First-principles data

Compound & Space group & System & expt. & Method & Remark & Result \\
\hline
NiRh2Pd & P4/mmm & - & - & DFT-r2SCAN & - & width of the hyperbolic region 0.00 eV; average interband ε₂ between 800 and 2500 nm 58 \\
BaPtAs & I41md & - & - & r2SCAN+rVV10 & - & calculated band gap 0.00 eV \\
Sr3Ta6Si4O26 & P-62m & Sr vacancy (V_Sr) & - & r2SCAN with HSE06 band edges & - & (+1/+2) level relative to the valence band maximum 0.36 eV; (+1/+2) level's depth below the conduction band minimum 4.35 eV \\
TlCuPaS3 & Cmcm & - & - & r2SCAN shifted to the HSE06 gap & - & index of refraction along a at a wavelength of 589 nm 2.75; refractive index along the b axis at 589 nm 2.49; refractive index along the c axis at 589 nm 2.72 \\
2H beta-GaSe & - & - & GaSe (phase not stated): refractive index = 3 (at 514 nm) & DFT (LDA) & - & lowest photon energy hν with α ≥ 10 μm⁻¹ 2.642 eV; reflectance at 589 nm 29.21 %; real part of the complex refractive index at 589 nm 3.347; imaginary refractive index (589 nm) 0.132; real part of the complex refractive index at 193 nm 2.162; imaginary refractive index (193 nm) 2.295 \\
P63/mmc Mo2GaC(10-10) on Fm-3m CaTe(100) & - & - & - & r2SCAN+rVV10 & - & shortest nearest-neighbor distance across the interface 2.84 angstrom; interface dipole (ID) 0.613 eV \\
Hf3CN2 & I4/mmm & - & - & LAK & - & average DOS within approximately ±0.2 eV of the Fermi level 0.220 states/eV per atom \\
Ra2I3Br & C2/m & - & - & r2SCAN+rVV10 & - & average QTAIM charge of Ra 1.58 e; average QTAIM charge of I -0.78 e; average QTAIM charge of Br -0.83 e \\
ilmenite-type MgSnO3 & R-3 & Mg vacancy (V_Mg), at the allowed chemical potentials that minimize its formation energy & - & r2SCAN with HSE06 band edges & - & energy of formation for net charge +2 with the electron chemical potential at the VBM 3.42 eV; energy of formation for net charge -1 with the electron chemical potential at the VBM 6.36 eV; energy of formation for net charge -2 with the electron chemical potential at the VBM 8.50 eV \\
A15 Mo3Sn & Pm-3n & Si substituting for Sn, 1 in 8 & - & DFT-HSE06 & - & average DOS within approximately ±0.4 eV of the Fermi level 0.451 states/eV per atom \\
Sc3Co2Ni7 & R-3m & - & - & DFT-r2SCAN & - & local magnetic moment on Co 1.75 Bohr magnetons \\
Zn3CoO4 & P3m1 & double counting: following, kelvin: 600 & - & r2SCAN+DMFT at 600 K & - & magnetic-ion share of the DMFT DOS at the gap edge where that share is smaller (0 if gapless or if a wide band sets the gap) 0.00 % \\
Ag2AsPSe4 & P1 & - & - & r2SCAN and r2SCAN+rVV10 & signs depend on the cell's orientation & electro-optic tensor element r23 -0.99 pm/V; electro-optic tensor element r21 0.56 pm/V; electro-optic tensor element r62 -0.47 pm/V; electro-optic tensor element r13 0.38 pm/V; electro-optic tensor element r12 -0.28 pm/V; electro-optic tensor element r42 0.13 pm/V \\
Zr5N6 & C2/m & - & - & DFT-r2SCAN & - & C11 411 GPa; C12 124 GPa; C13 120 GPa; C22 421 GPa; C23 123 GPa; C33 407 GPa \\
In4SnSe4 & Pa-3 & Pd in an interstitial position (Pd_i) & - & the study of a defect (r2SCAN, against HSE06's band edges) & - & defect formation energy (DFE) with EF at the center of the band gap, under defect-favoring growth conditions 1.50 eV; midgap interstitial formation energy E_form relative to the elemental phase 0.57 eV \\
CoNi5Ir2 & Pbam & - & - & DFT-r2SCAN & - & nearest-neighbour Co–Ir distance 2.52 angstrom; distance between nearest nickel atoms 2.52 angstrom \\